At the r2SCAN+rVV10 level, amorphous ZnSiWInOx (Zn:Si:W:In = 44:30:20:6) (remark: a learned potential made the glass) shows a lattice vibrational entropy at 300 K of 2.42 k_B per atom and a vibrational zero-point energy of 78.4 meV/atom. At the r2SCAN level, amorphous Ni–Co–B (60 at.% Ni, 24 at.% Co and 16 at.% B) (remark: a learned potential made the glass) shows a lattice vibrational entropy at 300 K of 3.22 k_B per atom and a vibrational zero-point energy of 45.0 meV/atom. At the r2SCAN level, amorphous TaC (atomic ratio Ta:C = 70:30) (remark: a learned potential made the glass) shows a lattice vibrational entropy at 300 K of 3.49 k_B per atom and a vibrational zero-point energy of 50.3 meV/atom. At the r2SCAN+rVV10 level, amorphous B0.544N0.456:H (32 at.% H, density 2.618 g/cm³) (remark: a learned potential made the glass; the glass is under strong stress) shows a lattice vibrational entropy at 300 K of 0.526 k_B per atom and a vibrational zero-point energy of 202 meV/atom. According to r2SCAN+rVV10, amorphous Zr76Ta24 oxide (remark: a learned potential made the glass) has a lattice vibrational entropy at 300 K of 2.29 k_B per atom and a vibrational zero-point energy of 69.4 meV/atom. At the r2SCAN+rVV10 level, amorphous Si–Sb–Se (25 at.% Si, 15 at.% Sb and 60 at.% Se) (remark: a learned potential made the glass) shows a lattice vibrational entropy at 300 K of 4.50 k_B per atom and a vibrational zero-point energy of 35.0 meV/atom. At the r2SCAN+rVV10 level, amorphous Si-O-N (N/(N+O) = 0.48) (remark: a learned potential made the glass) shows a lattice vibrational entropy at 300 K of 1.37 k_B per atom and a vibrational zero-point energy of 108 meV/atom. According to r2SCAN, amorphous Co–Fe–B (66 at.% Co, 20 at.% Fe and 14 at.% B) (remark: a learned potential made the glass) has a lattice vibrational entropy at 300 K of 3.20 k_B per atom and a vibrational zero-point energy of 44.8 meV/atom. According to r2SCAN, amorphous Ni–Fe–Cr–Si–B (60 at.% Ni, 13 at.% Fe, 5 at.% Cr, 10 at.% Si and 12 at.% B) (remark: a learned potential made the glass) has a lattice vibrational entropy at 300 K of 3.19 k_B per atom and a vibrational zero-point energy of 45.0 meV/atom. At the r2SCAN+rVV10 level, amorphous Si-Al-B-O-N (cation ratio Si:Al:B = 61:27:12, N/(N+O) = 0.14) (remark: a learned potential made the glass) shows a lattice vibrational entropy at 300 K of 1.61 k_B per atom and a vibrational zero-point energy of 105 meV/atom. At the r2SCAN+rVV10 level, amorphous PbTeOx (Pb:Te = 50:50) (remark: a learned potential made the glass) shows a lattice vibrational entropy at 300 K of 3.63 k_B per atom and a vibrational zero-point energy of 51.6 meV/atom. At the r2SCAN+rVV10 level, amorphous Y-Al-O-N (cation ratio Y:Al = 79:21, N/(N+O) = 0.07) (remark: a learned potential made the glass) shows a lattice vibrational entropy at 300 K of 2.42 k_B per atom and a vibrational zero-point energy of 65.1 meV/atom. At the r2SCAN+rVV10 level, amorphous InAlSiOx (In:Al:Si = 88:6:6) (remark: a learned potential made the glass) shows a lattice vibrational entropy at 300 K of 2.59 k_B per atom and a vibrational zero-point energy of 64.4 meV/atom. According to r2SCAN+rVV10, amorphous SiLaHfOx (Si:La:Hf = 53:30:17) (remark: a learned potential made the glass) has a lattice vibrational entropy at 300 K of 2.24 k_B per atom and a vibrational zero-point energy of 83.4 meV/atom. At the r2SCAN+rVV10 level, amorphous Si-Al-O-N (cation ratio Si:Al = 60:40, N/(N+O) = 0.31) (remark: a learned potential made the glass) shows a lattice vibrational entropy at 300 K of 1.49 k_B per atom and a vibrational zero-point energy of 102 meV/atom. At the r2SCAN+rVV10 level, amorphous Si-Zr-O-N (cation ratio Si:Zr = 88:12, N/(N+O) = 0.83) (remark: a learned potential made the glass) shows a lattice vibrational entropy at 300 K of 1.37 k_B per atom and a vibrational zero-point energy of 106 meV/atom. At the r2SCAN+rVV10 level, amorphous In54Sn24Zn14Si8 oxide (remark: a learned potential made the glass) shows a lattice vibrational entropy at 300 K of 2.55 k_B per atom and a vibrational zero-point energy of 66.0 meV/atom. At the r2SCAN+rVV10 level, amorphous Ge–Te–Se (15 at.% Ge, 45 at.% Te and 40 at.% Se) (remark: a learned potential made the glass) shows a lattice vibrational entropy at 300 K of 5.52 k_B per atom and a vibrational zero-point energy of 22.5 meV/atom. At the r2SCAN+rVV10 level, amorphous Si58B32Al10 oxide (remark: a learned potential made the glass) shows a lattice vibrational entropy at 300 K of 1.68 k_B per atom and a vibrational zero-point energy of 111 meV/atom. At the r2SCAN+rVV10 level, amorphous B67Si33 oxynitride with 26% N (remark: a learned potential made the glass) shows a lattice vibrational entropy at 300 K of 1.43 k_B per atom and a vibrational zero-point energy of 125 meV/atom. According to r2SCAN+rVV10, amorphous Zr-Hf-Ba-O-N (cation ratio Zr:Hf:Ba = 54:38:8, N/(N+O) = 0.25) (remark: a learned potential made the glass) has a lattice vibrational entropy at 300 K of 2.47 k_B per atom and a vibrational zero-point energy of 66.2 meV/atom. According to r2SCAN+rVV10, amorphous AlNbLaOx (Al:Nb:La = 70:24:6) (remark: a learned potential made the glass) has a lattice vibrational entropy at 300 K of 1.86 k_B per atom and a vibrational zero-point energy of 83.7 meV/atom. According to r2SCAN, amorphous Zr–Cu–Ni–Nb–Ti (30 at.% Zr, 20 at.% Cu, 20 at.% Ni, 15 at.% Nb and 15 at.% Ti) (remark: a learned potential made the glass) has a lattice vibrational entropy at 300 K of 4.25 k_B per atom and a vibrational zero-point energy of 28.9 meV/atom. At the r2SCAN+rVV10 level, amorphous Al-Y-Si-O-N (cation ratio Al:Y:Si = 38:32:30, N/(N+O) = 0.13) (remark: a learned potential made the glass) shows a lattice vibrational entropy at 300 K of 1.90 k_B per atom and a vibrational zero-point energy of 86.6 meV/atom.